{"formula": "Cs2LiInI4", "sg": "P2/m, no. 10", "xc": "r2SCAN+rVV10", "remark": "doubtful", "hole mass (harmonic mean over directions) [m_e]": 0.840}
{"formula": "ZnGaSnAs3", "sg": "C2221", "xc": "Slack's formula on r2SCAN+rVV10's elastic constants", "lattice thermal conductivity at 300 K by Slack's formula [W/(m K)]": 5.5}
{"formula": "Cu2ZnSnSe3S", "sg": "Cm", "xc": "r2SCAN", "electrons per atom (filled shells, Cu 3d)": 9.8, "band centre from the Fermi level (filled shells, Cu 3d) [eV]": -2.00, "electrons per atom (filled shells, Zn 3d)": 10, "band centre from the Fermi level (filled shells, Zn 3d) [eV]": -7.50, "electrons per atom (filled shells, Sn 5s)": 1.3, "band centre from the Fermi level (filled shells, Sn 5s) [eV]": -8.80}
{"formula": "Y2Cu2O5(100) surface", "sg": "C2/m, no. 12", "case": "11.5 Å thick", "xc": "PBEsol", "work function [eV]": 5.0}
{"formula": "La2MgGaS5", "sg": "Cmc21, no. 36", "xc": "r2SCAN", "formation energy [eV/atom]": -1.8}
{"formula": "LiBr7", "sg": "P-1", "xc": "HSE06", "computed least direct gap [eV]": 2.37, "computed band gap with spin-orbit coupling [eV]": 2.34}
{"formula": "Ag2InBS4", "sg": "I-4, no. 82", "xc": "r2SCAN", "mean Bader charge (Ag) [e]": 0.43, "mean Bader charge (In) [e]": 1.33, "mean Bader charge (B) [e]": 1.63, "mean Bader charge (S) [e]": -0.96}
{"formula": "KTbS2", "sg": "R-3m, no. 166", "case": "S self-interstitial (S_{i})", "xc": "r2SCAN+rVV10 with HSE06 band edges", "remark": "further charges may be stable; 4f levels left out", "transition level above valence band (+2/+1) [eV]": 0.41, "transition level below conduction band (+2/+1) [eV]": 2.78, "transition level above valence band (+1/0) [eV]": 0.47, "transition level below conduction band (+1/0) [eV]": 2.73, "transition level above valence band (0/-2) [eV]": 3.00, "transition level below conduction band (0/-2) [eV]": 0.19}